Simulation summary

r2SCAN+rVV10 predicts that Nb-terminated 211 MAX-type Nb2AlC(0001) with an indium(101) overlayer has a work of separation of 3.31 J/m², a work of adhesion (at most twice the metal's surface energy) of 1.03 J/m², a contact angle of 0 degrees and a spacing of 2.41 Å.
BEEF-vdW gives Al2 Cu3 Mo3 in P-4m2 a density of states within about 0.2 eV of the Fermi level of 0.622 states/eV per atom.
PBEsol+DMFT at 600 K with a fixed double counting, paramagnetic predicts that CrAlSi2 in Cmcm (double counting: fixed, bands: pbesol, kelvin: 600) has a paramagnet's gap by DMFT of 0.0 eV, a mass enhancement by DMFT of 1.17, an electronic heat capacity coefficient γ by DMFT, per formula unit of 4.7 mJ/(mol K²), a paramagnet's largest lasting local moment along one axis by DMFT of 0.17 μB and a largest instantaneous local moment along one axis by DMFT of 1.82 μB.
r2SCAN+rVV10 gives the tetragonal tin(101)/cubic LaZn(110) interface a work of separation of 2.04 J/m², a shortest distance across of 2.72 Å and a contact potential of 1.11 eV.